Q: What does PBE+D3(BJ) give for ordered AlSe₀.₅S₀.₅ (R3m, no. 160)?
A: The volume of the unit cell (hexagonal axes, 12 atoms) is 274.6 Å³.

Task: estimate the PET-MAD-S 1.6 (machine-learned potential) result for CdZn₄S₃Se₂ (R3m, no. 160).
Answer: volume of the unit cell (hexagonal axes) 658.7 Å³, number of formula units Z 3 and volume per atom 21.96 Å³

Q: What does MS-B86bl give for Ta₂WCo₅ (Pmmm, no. 47)?
A: The volume of the unit cell is 99.86 Å³ and the number of atoms in the cell is 8.

Task: estimate the CHGNet 0.3.0 (machine-learned potential) result for In₂VAsO₈ (I4̄, no. 82).
Answer: volume of the unit cell 273.9 Å³ and number of formula units Z 2

Q: What does PBEsol give for Ra₂Sr₂SiGe (P4̄m2, no. 115)?
A: The volume of the unit cell is 242.7 Å³ and the number of atoms in the cell is 6.

Q: What does r2SCAN give for ZnCr₂N₃ (Immm, no. 71)?
A: The volume of the unit cell (Z = 2) is 109.6 Å³.

Task: estimate the r2SCAN result for ScInN₂ (R3̄m, no. 166).
Answer: volume of the unit cell (hexagonal axes) 144.0 Å³ and number of formula units Z 3

Task: estimate the r2SCAN result for Cs2Mo15S19 (R-3c).
Answer: volume of the unit cell (hexagonal axes) 4501 Å³, number of atoms in the cell 216 and volume per atom 20.84 Å³

Q: What does SevenNet-0 (machine-learned potential) give for ScNi₂In (Immm, no. 71)?
A: The volume of the unit cell is 123.8 Å³ and the number of formula units Z is 2.

Task: estimate the SevenNet-0 (machine-learned potential) result for Tl₂SnF₆ (P3̄m1, no. 164).
Answer: volume of the unit cell (Z = 1) 164.0 Å³ and volume per atom 18.22 Å³

Task: estimate the MACE-MPA-0 (machine-learned potential) result for VTaO₄ (Pmma, no. 51).
Answer: volume of the unit cell (12 atoms) 225.9 Å³

Q: What does PET-OMat-S (machine-learned potential) give for CdHgZnSe₃ (Imm2, no. 44)?
A: The volume of the unit cell is 335.6 Å³ and the number of atoms in the cell is 12.

Task: estimate the LDA result for strontium digermanide (SrGe₂) (I4₁/amd, no. 141).
Answer: volume of the unit cell (12 atoms) 289.1 Å³

Task: estimate the PET-OMat-S (machine-learned potential) result for Nb₂CoRu₃ (Cmmm, no. 65).
Answer: volume of the unit cell (Z = 2) 176.7 Å³

Task: estimate the r2SCAN+U+rVV10 result for Co2PuBr8 (C2/m).
Answer: volume of the unit cell 684.9 Å³ and number of formula units Z 2

Q: What does r2SCAN give for Nb₂MoCN₂ (Amm2, no. 38)?
A: The volume of the unit cell is 136.9 Å³, the number of formula units Z is 2 and the volume per atom is 11.41 Å³.

Q: What does PBE give for CsCl-type PdTi?
A: The volume of the unit cell is 32.02 Å³ and the number of atoms in the cell is 2.

Q: What does MACE-MPA-0 (machine-learned potential) give for strontium zirconium oxide (SrZrO₃) (Amm2, no. 38)?
A: The volume of the unit cell (Z = 2) is 148.8 Å³.

Q: What does r2SCAN give for Rb₂GeH₂ (P1̄, no. 2)?
A: The volume of the unit cell is 365.0 Å³ and the number of formula units Z is 2.

Task: estimate the r2SCAN+rVV10 result for CaCoSi (P4/nmm).
Answer: volume of the unit cell 112.5 Å³, number of atoms in the cell 6 and volume per atom 18.75 Å³

Q: What does GFN1-xTB (tight binding) give for Si₅GeN₈ (Cc, no. 9)?
A: The volume of the unit cell is 651.6 Å³, the number of formula units Z is 4 and the volume per atom is 11.64 Å³.

Task: estimate the r2SCAN+rVV10 result for Cs₂SrCaBr₆ (I4/m, no. 87).
Answer: volume of the unit cell (20 atoms) 757.8 Å³

Q: What does PBE give for B2 AlPd (Pm3̄m, no. 221)?
A: The volume of the unit cell is 29.33 Å³ and the number of formula units Z is 1.

Q: What does MACE-MPA-0 (a learned potential that was trained on PBE), at its own relaxed structure and not DFT's give for CsCl-type TiCo?
A: The volume of the unit cell is 26.54 Å³, the number of formula units Z is 1 and the volume per atom is 13.27 Å³.